DFT results

Task: estimate the r²SCAN result for Ag3Ga8In3 (Immm).
Answer: plasma frequency 5.88 eV, rms Fermi velocity 8.82 ×10⁵ m/s, resistivity times mean free path 13.5 ×10⁻¹⁶ Ω m², lowest plasma frequency 5.20 eV, highest plasma frequency 6.86 eV and resistivity times mean free path along best axis 10.3 ×10⁻¹⁶ Ω m²

Task: estimate the r²SCAN result for SrGaSn (P3m1).
Answer: plasma frequency 3.63 eV, rms Fermi velocity 6.29 ×10⁵ m/s, resistivity times mean free path 24.2 ×10⁻¹⁶ Ω m², lowest plasma frequency 3.55 eV, highest plasma frequency 3.78 eV and resistivity times mean free path along best axis 21.7 ×10⁻¹⁶ Ω m²

Task: estimate the r²SCAN result for TiNb2AuN (P4/mmm).
Answer: plasma frequency 2.83 eV, rms Fermi velocity 3.10 ×10⁵ m/s, resistivity times mean free path 20.5 ×10⁻¹⁶ Ω m², lowest plasma frequency 2.65 eV, highest plasma frequency 2.92 eV and resistivity times mean free path along best axis 19.7 ×10⁻¹⁶ Ω m²

Task: estimate the r²SCAN result for Ni2FeGe (P4/mmm).
Answer: plasma frequency 1.76 eV, rms Fermi velocity 2.07 ×10⁵ m/s, resistivity times mean free path 36.6 ×10⁻¹⁶ Ω m², lowest plasma frequency 1.33 eV, highest plasma frequency 1.94 eV and resistivity times mean free path along best axis 31.6 ×10⁻¹⁶ Ω m²

Task: estimate the r²SCAN result for Au4Ga2Sn (Cmmm).
Answer: plasma frequency 6.65 eV, rms Fermi velocity 9.95 ×10⁵ m/s, resistivity times mean free path 11.6 ×10⁻¹⁶ Ω m², lowest plasma frequency 6.47 eV, highest plasma frequency 6.82 eV and resistivity times mean free path along best axis 10.8 ×10⁻¹⁶ Ω m²

Task: estimate the r²SCAN result for Co3Si (Fm-3m).
Answer: plasma frequency 6.61 eV, rms Fermi velocity 5.00 ×10⁵ m/s, resistivity times mean free path 7.64 ×10⁻¹⁶ Ω m² and spin polarisation of current 79 %

Q: What does r²SCAN give for RuTa3V (C2/m)?
A: The plasma frequency is 4.69 eV, the rms Fermi velocity is 4.84 ×10⁵ m/s, the resistivity times mean free path is 11.7 ×10⁻¹⁶ Ω m², the lowest plasma frequency is 3.83 eV, the highest plasma frequency is 5.72 eV and the resistivity times mean free path along best axis is 7.52 ×10⁻¹⁶ Ω m².

Task: estimate the r²SCAN result for antiperovskite CTlY3 (Pm-3m).
Answer: plasma frequency 0.59 eV, rms Fermi velocity 2.52 ×10⁵ m/s and resistivity times mean free path 381 ×10⁻¹⁶ Ω m²

Q: What does r2SCAN+rVV10 give for BiLaSb (Cmcm)?
A: The plasma frequency is 4.97 eV, the rms Fermi velocity is 8.23 ×10⁵ m/s, the resistivity times mean free path is 17.7 ×10⁻¹⁶ Ω m², the lowest plasma frequency is 2.81 eV, the highest plasma frequency is 6.06 eV and the resistivity times mean free path along best axis is 12.3 ×10⁻¹⁶ Ω m².

Task: estimate the r²SCAN result for ORhSbY (P4/nmm).
Answer: plasma frequency 3.17 eV, rms Fermi velocity 4.18 ×10⁵ m/s, resistivity times mean free path 22.5 ×10⁻¹⁶ Ω m², lowest plasma frequency 0.65 eV, highest plasma frequency 3.85 eV and resistivity times mean free path along best axis 15.3 ×10⁻¹⁶ Ω m²

Task: estimate the r²SCAN result for Hf4O (Fdd2).
Answer: plasma frequency 3.04 eV, rms Fermi velocity 4.00 ×10⁵ m/s, resistivity times mean free path 21.7 ×10⁻¹⁶ Ω m², lowest plasma frequency 2.43 eV, highest plasma frequency 3.74 eV and resistivity times mean free path along best axis 14.3 ×10⁻¹⁶ Ω m²

Q: What does r²SCAN give for AuB2Ca3Pd9 (P-3m1)?
A: The plasma frequency is 3.52 eV, the rms Fermi velocity is 5.57 ×10⁵ m/s, the resistivity times mean free path is 23.0 ×10⁻¹⁶ Ω m², the lowest plasma frequency is 3.01 eV, the highest plasma frequency is 4.37 eV and the resistivity times mean free path along best axis is 15.4 ×10⁻¹⁶ Ω m².

Q: What does r²SCAN give for Al2BaNi2 (P4/nmm)?
A: The plasma frequency is 4.16 eV, the rms Fermi velocity is 4.84 ×10⁵ m/s, the resistivity times mean free path is 14.2 ×10⁻¹⁶ Ω m², the lowest plasma frequency is 2.51 eV, the highest plasma frequency is 4.78 eV and the resistivity times mean free path along best axis is 10.9 ×10⁻¹⁶ Ω m².

Task: estimate the r²SCAN result for Al3FeHf2 (R-3m).
Answer: plasma frequency 3.90 eV, rms Fermi velocity 3.83 ×10⁵ m/s, resistivity times mean free path 13.2 ×10⁻¹⁶ Ω m², lowest plasma frequency 3.50 eV, highest plasma frequency 4.58 eV and resistivity times mean free path along best axis 9.56 ×10⁻¹⁶ Ω m²

Task: estimate the r2SCAN+rVV10 result for GeP3Te4Y8 (R-3m).
Answer: plasma frequency 3.65 eV, rms Fermi velocity 6.44 ×10⁵ m/s, resistivity times mean free path 24.4 ×10⁻¹⁶ Ω m², lowest plasma frequency 2.60 eV, highest plasma frequency 4.08 eV and resistivity times mean free path along best axis 19.8 ×10⁻¹⁶ Ω m²

Q: What does r²SCAN give for Fe2Hf3Zn (P4/mmm)?
A: The plasma frequency is 3.29 eV, the rms Fermi velocity is 3.74 ×10⁵ m/s, the resistivity times mean free path is 18.0 ×10⁻¹⁶ Ω m², the lowest plasma frequency is 1.49 eV, the highest plasma frequency is 3.89 eV and the resistivity times mean free path along best axis is 13.1 ×10⁻¹⁶ Ω m².